Calculated properties

monoclinic B2 Ca2 Co1 O6 [No. 12] by r2SCAN+U -> Ca-projected ⟨ω<sub>ph</sub>⟩ 198 cm-1, Co-projected ⟨ω<sub>ph</sub>⟩ 211 cm-1, B-projected ⟨ω<sub>ph</sub>⟩ 903 cm-1, O-projected ⟨ω<sub>ph</sub>⟩ 472 cm-1
triclinic B2 Ba1 Mo1 O6 [No. 2] by r2SCAN+U -> Ba-projected ⟨ω<sub>ph</sub>⟩ 88 cm-1, Mo-projected ⟨ω<sub>ph</sub>⟩ 247 cm-1, B-projected ⟨ω<sub>ph</sub>⟩ 892 cm-1, O-projected ⟨ω<sub>ph</sub>⟩ 480 cm-1
MgCN2 [R-3m] by r²SCAN -> Mg-projected ⟨ω<sub>ph</sub>⟩ 291 cm-1, C-projected ⟨ω<sub>ph</sub>⟩ 890 cm-1, N-projected ⟨ω<sub>ph</sub>⟩ 605 cm-1
tetragonal Gd2 Mo1 O6 [No. 142] by r²SCAN -> Gd-projected ⟨ω<sub>ph</sub>⟩ 136 cm-1, Mo-projected ⟨ω<sub>ph</sub>⟩ 275 cm-1, O-projected ⟨ω<sub>ph</sub>⟩ 429 cm-1
orthorhombic Bi2 Eu1 S4 [No. 62] by r²SCAN -> mean phonon frequency 141 cm-1, Debye temperature from the first moment of the phonon density of states 270 K, largest frequency gap in the phonon band structure 0 cm-1, zero-point vibrational energy 26.2 meV atom⁻¹, isochoric specific heat capacity (298 K) 0.238 kJ/(kg K)
Ga2TeS4 [I4/m] by r2SCAN+rVV10 -> Ga-projected ⟨ω<sub>ph</sub>⟩ 179 cm-1, Te-projected ⟨ω<sub>ph</sub>⟩ 97 cm-1, S-projected ⟨ω<sub>ph</sub>⟩ 253 cm-1
NaCu(SO4)F [C2/c] by r²SCAN -> Na-projected ⟨ω<sub>ph</sub>⟩ 149 cm-1, Cu-projected ⟨ω<sub>ph</sub>⟩ 205 cm-1, S-projected ⟨ω<sub>ph</sub>⟩ 673 cm-1, O-projected ⟨ω<sub>ph</sub>⟩ 506 cm-1, F-projected ⟨ω<sub>ph</sub>⟩ 324 cm-1
monoclinic Ca5 Sn1 Te6 [No. 12] by r2SCAN+rVV10 -> Ca-projected ⟨ω<sub>ph</sub>⟩ 157 cm-1, Sn-projected ⟨ω<sub>ph</sub>⟩ 78 cm-1, Te-projected ⟨ω<sub>ph</sub>⟩ 91 cm-1
LaGaOS2 [Pbcm] by r²SCAN -> La-projected ⟨ω<sub>ph</sub>⟩ 107 cm-1, Ga-projected ⟨ω<sub>ph</sub>⟩ 216 cm-1, O-projected ⟨ω<sub>ph</sub>⟩ 439 cm-1, S-projected ⟨ω<sub>ph</sub>⟩ 237 cm-1
Ag2HgSnTeS3 [Cm] by r2SCAN+rVV10 -> mean phonon frequency 144 cm-1, Debye temperature from the first moment of the phonon density of states 276 K, largest frequency gap in the phonon band structure 44 cm-1, zero-point vibrational energy 26.8 meV atom⁻¹, isochoric specific heat capacity (298 K) 0.248 kJ/(kg K)
cubic N11 P6 Rb3 [No. 213] by r²SCAN -> Rb-projected ⟨ω<sub>ph</sub>⟩ 80 cm-1, P-projected ⟨ω<sub>ph</sub>⟩ 583 cm-1, N-projected ⟨ω<sub>ph</sub>⟩ 656 cm-1
tetragonal Au2 S2 Sr1 [No. 141] by r2SCAN+rVV10 -> Sr-projected ⟨ω<sub>ph</sub>⟩ 101 cm-1, Au-projected ⟨ω<sub>ph</sub>⟩ 71 cm-1, S-projected ⟨ω<sub>ph</sub>⟩ 261 cm-1